Computed values

Calculations on rock-salt strontium selenide (external pressure of 8 GPa) with GGA-PBEsol yield a Voigt–Reuss–Hill shear modulus of 37.22 GPa, a Young's modulus (Voigt–Reuss–Hill average) of 96.35 GPa, an elastic constant C11 of 191.0 GPa, an elastic constant C12 of 21.59 GPa and an elastic constant C44 of 19.87 GPa.

With r²SCAN, we obtain for UCsSbO6 (Imma) a D_calc of 6.26 g/cm³, an energy relative to competing phases of -43 meV per atom and an E_coh of 5.35 eV per atom.